Task: estimate the r2SCAN meta-GGA result for CaPdBN (P4/nmm) (+1% biaxial strain in the (110) plane).
Answer: mean in-plane stress (negative in compression) 2.909 GPa